Calculated properties

HgBiSb (C2/m) by r2SCAN+rVV10 → calculated band gap with spin-orbit coupling 0.00 eV